Computed values

Crystal & Space group & Case & Theory & Result \\
\hline
Hf2NbC3 & P-3m1 & +0.8% uniaxial strain along [0001] & HSE & lowest optical phonon frequency at Γ (imaginary shown as negative) 118.1 cm⁻¹ \\
CrB-type YSi & - & -4.5% uniaxial strain along [010], other dimensions held & optPBE-vdW & lowest optical phonon frequency at Γ (imaginary shown as negative) 153.6 cm⁻¹ \\
tetragonal AgHg2GaTe4 & I-42m, no. 121 & +1.2% biaxial strain in the (001) plane & PET-OMAD-S+D3(BJ) (machine-learned potential) & lowest optical phonon frequency at Γ (imaginary shown as negative) 14.49 cm⁻¹ \\
TaNbAsP & Pc & +0.5% biaxial strain in the (010) plane & GGA-PBEsol & lowest optical phonon frequency at Γ (imaginary shown as negative) 115.6 cm⁻¹ \\
hexagonal ScPt2Zn3 & P6/mmm, no. 191 & +1% biaxial strain in the (0001) plane, other dimensions held & GGA-PBEsol & lowest optical phonon frequency at Γ (imaginary shown as negative) 40.75 cm⁻¹ \\
Cd2Hg2Se3Te & P3m1 & - & r²SCAN & lowest optical phonon frequency at Γ (imaginary shown as negative) 18.28 cm⁻¹ \\
trigonal W3VN4 & P3m1, no. 156 & - & PET-OMat-S (machine-learned potential) & lowest optical phonon frequency at Γ (imaginary shown as negative) 41.37 cm⁻¹ \\
Ba2AgCu & R3m & - & AM05 & lowest optical phonon frequency at Γ (imaginary shown as negative) 48.99 cm⁻¹ \\
CaAuSb & P63mc & -1.2% uniaxial strain along [1-100] & PET-OMat-S (machine-learned potential) & lowest optical phonon frequency at Γ (imaginary shown as negative) 44.44 cm⁻¹ \\
Sn3S2Se & Immm & on the lattice of Pb3S2Se & GGA-PBEsol & lowest optical phonon frequency at Γ (imaginary shown as negative) -86.61 cm⁻¹ \\
TiWSi & P4/nmm & on the lattice of TiVSi & HISS & lowest optical phonon frequency at Γ (imaginary shown as negative) 157.9 cm⁻¹ \\
tetragonal ScZr3 & P4/mmm, no. 123 & on the lattice of YZr3 & HSE & lowest optical phonon frequency at Γ (imaginary shown as negative) 69.26 cm⁻¹ \\
orthorhombic ordered Mg0.4Cd0.6S & Imm2, no. 44 & +2% biaxial strain in the (100) plane, other dimensions held & GGA-PBEsol & lowest optical phonon frequency at Γ (imaginary shown as negative) 44.78 cm⁻¹; one-third of the trace of the high-frequency dielectric tensor 5.316; polarization-averaged long-wavelength refractive index 2.306 \\
orthorhombic ordered Mg0.2Zn0.8Se0.2Te0.8 & Imm2, no. 44 & on the lattice of CdZn4SeTe4 & r²SCAN & lowest optical phonon frequency at Γ (imaginary shown as negative) 42.55 cm⁻¹; one-third of the trace of the high-frequency dielectric tensor 6.965; polarization-averaged long-wavelength refractive index 2.639 \\
TaV2SiC4 & P3m1 & - & PET-OMAD-S (machine-learned potential) & lowest optical phonon frequency at Γ (imaginary shown as negative) 77.24 cm⁻¹ \\
Na2MgHgF6 & R3 & +1% uniaxial strain along [1-100], other dimensions held & GGA-PBEsol & lowest optical phonon frequency at Γ (imaginary shown as negative) 103.2 cm⁻¹; one-third of the trace of the high-frequency dielectric tensor 2.353; polarization-averaged long-wavelength refractive index 1.534 \\